Simulation summary

Formula & Method & Remark & Electron barrier [eV] & Hole barrier [eV] \\
\hline
W2B on diamond(001) & r²SCAN with HSE06 band edges & this method failed its lab check & 4.14 & 1.15 \\